WOF3 in P212121, at 300 K by r2SCAN+U => cubic forces at classical thermal displacements percent of harmonic 18, four phonon percent of heat carrying phonons scattering 16, tunnelling percent of conductivity 10
KZn4SbO7 in P63mc, at 300 K by DFT-r2SCAN => cubic forces at classical thermal displacements percent of harmonic 18, four phonon percent of heat carrying phonons scattering 19, tunnelling percent of conductivity 8
YInO3 in P63cm, at 600 K by DFT-r2SCAN => cubic forces at classical thermal displacements percent of harmonic 23, four phonon percent of heat carrying phonons scattering 6, tunnelling percent of conductivity 12
TiFeRhGa in F-43m, at 600 K by DFT-r2SCAN => cubic forces at classical thermal displacements percent of harmonic 17, four phonon percent of heat carrying phonons scattering 14, tunnelling percent of conductivity 1